Calculated properties

AgMnInTe3 (P1) ((100) biaxial strain, ε = +3%) was studied in DFT-HSE06, where its magnetic moment equals 0.00 μ_B/atom.

NpBr4 (neptunium(IV) bromide) (P2/c) was studied in r²SCAN+rVV10, where its magnetic moment equals 0.60 μ_B/atom.

Within DFT-r2SCAN, WSeS (tungsten sulfide selenide) (Pnma) is found to have a magnetic moment of 0.00 μ_B/atom.

Cd3Hf2O7 (Cmc21) was studied in DFT-r2SCAN, where its magnetic moment equals 0.00 μ_B/atom.